Q: What does PET-OMATPES, in a cluster expansion on structures that the potential relaxed and DFT didn't give for the Mn-Zn-Ga compound Mn₅ZnGa₄ (P4/mmm) (pair: Ga Zn) (remark: not scaled to DFT)?
A: The share of antisites at 1000 K by a learned potential's cluster expansion, scaled to DFT is 80 % and the ordering energy by a learned potential's cluster expansion, scaled to DFT is -5 meV per atom.